[DFT (PBEsol)] O6PbSr2Ti [C2/m] (remark: doubtful): hole mass (harmonic mean over directions) = 2.012 m_e
[TASK] SnGe4Se4Te [R3m]: hole mass (harmonic mean over directions) = 0.504 m_e
[DFT (PBEsol)] As2CCsK [Cm], m/n superlattice, m = 1, n = 1 (remark: doubtful): hole mass (harmonic mean over directions) = 1.064 m_e
[DFT (PBEsol)] Cd3Pb2SSe4 [Imm2]: hole mass (harmonic mean over directions) = 0.353 m_e, shear modulus (Hill average) = 14.13 GPa, Young's modulus (Hill average) = 36.34 GPa, Poisson's ratio (Hill average) = 0.285, longitudinal speed of sound in a polycrystal = 2.594 km/s